Calculated properties

B2FeInO6 [No. 148] was studied in r²SCAN+U, where its cell volume (hexagonal axes, Z = 3) equals 292.2 Å³. PtAu2Zn [P4/mmm] was studied in DFT-r2SCAN, where its cell volume (Z = 1) equals 63.56 Å³. Within DFT-PBEsol, AgCu4Zr [No. 216] is found to have a cell volume (Z = 4) of 327.4 Å³ and a volume per atom of 13.64 Å³. Within rev-vdW-DF2, AgCoTe4 [No. 10] is found to have a cell volume of 149.0 Å³ and a number of atoms in the cell of 6. Within DFT-r2SCAN, Br4ClInK2 [No. 107] is found to have a cell volume of 574.0 Å³ and a number of formula units Z of 2. Within DFT-r2SCAN, lithium tantalate [No. 63] is found to have a cell volume of 279.5 Å³, a number of formula units Z of 4 and a volume per atom of 13.97 Å³. Within DFT-r2SCAN, KPb(CO3)2 [C2/c] is found to have a cell volume (40 atoms) of 574.8 Å³. Within DFT-PBEsol, Cd4SSe2Te [Pm] is found to have a cell volume of 228.8 Å³ and a number of atoms in the cell of 8. Within SevenNet-l3i5 (machine-learned potential), Fe6AlGaGe4 [Immm] is found to have a cell volume (24 atoms) of 350.7 Å³. CDy2F2 [No. 164] was studied in DFT-r2SCAN, where its cell volume (Z = 1) equals 72.85 Å³. Within DFT-HSE06, Mg(NO3)2 [Pa-3] is found to have a cell volume (36 atoms) of 438.5 Å³. Within DFT-PBEsol, C3H9Br2ITe [No. 15] is found to have a cell volume of 2159 Å³ and a number of atoms in the cell of 128.